K2NiF4-type C2S by r²SCAN → position of the strongest Raman peak 334 cm⁻¹, percent area of the most intense Raman band 75, scattering efficiency of the strongest Raman line 31 ×10⁻⁹ per cm per sr, summed Raman efficiency ΣS_i (all peaks) 41 ×10⁻⁹ per cm per sr, Tr(ε∞)/3 3.50
Nb2Ca4O9 in P2_1/c, No. 14 by r²SCAN → position of the strongest Raman peak 95 cm⁻¹, percent area of the most intense Raman band 15, scattering efficiency of the strongest Raman line 170 ×10⁻⁹ per cm per sr, summed Raman efficiency ΣS_i (all peaks) 1100 ×10⁻⁹ per cm per sr, Tr(ε∞)/3 4.22
Ca9O2F14 in P-3, No. 147 by r²SCAN → position of the strongest Raman peak 488 cm⁻¹, percent area of the most intense Raman band 14, scattering efficiency of the strongest Raman line 5.6 ×10⁻⁹ per cm per sr, summed Raman efficiency ΣS_i (all peaks) 40 ×10⁻⁹ per cm per sr, Tr(ε∞)/3 2.28